Computed values

1. Ti2Ir (I4/mcm): PBEsol+DMFT γ 10.593 mJ/(mol K²)
2. TiNbCoSi2 (I-4m2), external pressure of 5 GPa: PBEsol+DMFT γ 34.265 mJ/(mol K²)
3. MgCu2WN4 (I-42m), +3% uniaxial strain along [100], other dimensions held: PBEsol+DMFT γ 10.960 mJ/(mol K²)
4. MgLaNi2As2 (P-3m1): PBEsol+DMFT γ 8.520 mJ/(mol K²)
5. VCo (Pm-3m), under uniaxial strain of -1.5% in the [111] direction: PBEsol+DMFT γ 25.38 mJ/(mol K²)
6. hcp Mn: PBEsol+DMFT γ 4.704 mJ/(mol K²); vs lab value: Mn (α, I-43m): Sommerfeld coefficient = 13.8 mJ/(mol K²)
7. RuFe2AlC (P4/mmm): PBEsol+DMFT γ 33.270 mJ/(mol K²)
8. CoPtCu4 (P-3m1): PBEsol+DMFT γ 49.302 mJ/(mol K²)